compound, symmetry, method, volume of the unit cell [Å³], number of formula units Z
Zn2WMoN4, P-6m2, r²SCAN, 78.38, 1